Simulation summary

We ran r2SCAN with HSE06 band edges on a Cl atom occupying an O lattice site in MgTi2O2(PO4)2 in P2_1/c, #14 (site 4e at 0.23 0.16 1.0, in the growth that favours it most) (remark: further charges may be stable) and found that its formation energy E_f of the defect with charge +1 for a Fermi level at the top of the valence band is -2.98 eV and its formation energy E_f of the defect with charge 0 for a Fermi level at the top of the valence band is 0.70 eV. We ran r2SCAN+U+rVV10 on CsTl2MoBr8 in P2/m, #10 and found that its formation enthalpy is -0.94 eV atom⁻¹. When Ba2Au4Zn3Al in P-4m2, #115 is calculated with DFT (r2SCAN), the (ρλ)_max (worst transport axis) is 27.3 ×10⁻¹⁶ Ω m². We ran r2SCAN+rVV10 on paired Co-on-Pd and Pd-on-Co antisites in Co2PdTa4Se12 in C2/m, #12 (charge: 0) and found that its antisite pair formation energy (nearby sites) is 0.90 eV.